Calculated properties

compound  space group  system  theory  remark  result
Sr3As4  Fdd2  Si on As's site, site 16b at 0.09 0.5 0.0  r2SCAN+rVV10 with HSE06 band edges  -  ZPL position for hole capture by a center of charge -1 0.62 eV; reorganization energy for hole capture by the q = -1 defect 0.21 eV; mean phonon energy of the q → q + 1 hole-capture transition with q = -1 23 meV; lower-bound Huang-Rhys factor for capture of a hole by the defect with charge -1 9.4; classical barrier for nonradiative hole capture in charge state -1 0.20 eV; luminescence peak if a centre of charge -1 captures a hole radiatively 0.41 eV
Ba₂(BO₃)Br  P3̄m1  fluorine-on-oxygen substitution  r2SCAN with HSE06 band edges  further charges may be stable  ZPL position for hole capture by a center of charge 0 3.79 eV; reorganization energy for hole capture by the q = 0 defect 2.83 eV; mean phonon energy of the q → q + 1 hole-capture transition with q = 0 73 meV; lower-bound Huang-Rhys factor for capture of a hole by the defect with charge 0 38.9; classical barrier for nonradiative hole capture in charge state 0 0.08 eV
chalcopyrite AgInS₂  -  iron-on-indium substitution  HSE  -  ZPL position for hole capture by a center of charge -1 0.99 eV; reorganization energy for hole capture by the q = -1 defect 0.23 eV; mean phonon energy of the q → q + 1 hole-capture transition with q = -1 38 meV; luminescence peak if a centre of charge -1 captures a hole radiatively 0.76 eV
zinc-blende ZnO  -  vacancy on the oxygen sublattice  r2SCAN with HSE06 band edges  further charges may be stable  ZPL position for hole capture by a center of charge 0 1.29 eV; classical barrier for nonradiative hole capture in charge state 0 0.08 eV
Te₂SO₇  Pmn2₁  hydrogen at an interstitial site  r2SCAN+rVV10 with HSE06 band edges  The perfect crystal gains by a distortion that a defect or a carrier set off in another calculation, so it is probably unstable at 0 K, and these numbers are for the undistorted form  ZPL position for hole capture by a center of charge -1 2.88 eV; reorganization energy for hole capture by the q = -1 defect 2.56 eV
Pb₂ZrTiO₆  R3m  chromium at an interstitial site  HSE  -  ZPL (e⁻ capture at q = +3) 1.98 eV; relaxation energy for electron capture in charge state +3 0.62 eV; mean energy of the phonons coupled to electron capture by a center of charge +3 61 meV; classical ΔEb for nonradiative electron capture at charge +3 0.75 eV; emission peak energy for radiative electron capture in charge state +3 1.36 eV; full width at half maximum of the emission band at 300 K for electron capture at charge +3 0.50 eV
Ag2GaAlTe4  I-4  Te vacancy  r2SCAN+rVV10 with HSE06 band edges  -  ZPL (e⁻ capture at q = +2) 0.95 eV; relaxation energy for electron capture in charge state +2 0.63 eV; mean energy of the phonons coupled to electron capture by a center of charge +2 9 meV; lower bound on the electron–phonon coupling strength (Huang–Rhys S) for electron capture at defect charge +2 71.3; classical ΔEb for nonradiative electron capture at charge +2 0.04 eV
GaAl7O12  R-3  N on O's site, site 18f at 0.0 0.16 0.25  HSE  -  ZPL (e⁻ capture at q = 0) 4.63 eV; relaxation energy for electron capture in charge state 0 1.58 eV; mean energy of the phonons coupled to electron capture by a center of charge 0 77 meV; lower bound on the electron–phonon coupling strength (Huang–Rhys S) for electron capture at defect charge 0 20.5; classical ΔEb for nonradiative electron capture at charge 0 1.47 eV; emission peak energy for radiative electron capture in charge state 0 3.05 eV
Zn₈Se₇S  F4̄3m  fluorine-on-selenium substitution, site 24g at 0.5 0.25 0.25  r2SCAN with HSE06 band edges  -  ZPL position for hole capture by a center of charge -1 1.56 eV; reorganization energy for hole capture by the q = -1 defect 0.68 eV; mean phonon energy of the q → q + 1 hole-capture transition with q = -1 21 meV; lower-bound Huang-Rhys factor for capture of a hole by the defect with charge -1 32.7; classical barrier for nonradiative hole capture in charge state -1 0.28 eV; luminescence peak if a centre of charge -1 captures a hole radiatively 0.88 eV
La₂(SeO₃)₃  Pnma  fluorine-on-oxygen substitution, site 4c at 0.16 0.25 0.07  r2SCAN with HSE06 band edges  -  ZPL (e⁻ capture at q = 0) 2.55 eV; relaxation energy for electron capture in charge state 0 1.03 eV; mean energy of the phonons coupled to electron capture by a center of charge 0 62 meV; lower bound on the electron–phonon coupling strength (Huang–Rhys S) for electron capture at defect charge 0 16.6; classical ΔEb for nonradiative electron capture at charge 0 0.56 eV; emission peak energy for radiative electron capture in charge state 0 1.52 eV
HfZrO₄  P1̄  zirconium self-interstitial  HSE  further charges may be stable  ZPL position for hole capture by a center of charge +3 2.85 eV; reorganization energy for hole capture by the q = +3 defect 0.89 eV; luminescence peak if a centre of charge +3 captures a hole radiatively 1.96 eV; 300 K emission peak width (FWHM) for capture of a VBM hole by the +3 charge state 0.62 eV
Ag₃AsS₄  Pmn2₁  sulfur on the arsenic site  r2SCAN with HSE06 band edges  -  ZPL (e⁻ capture at q = +1) 0.84 eV; relaxation energy for electron capture in charge state +1 0.84 eV; mean energy of the phonons coupled to electron capture by a center of charge +1 28 meV; classical ΔEb for nonradiative electron capture at charge +1 0.00 eV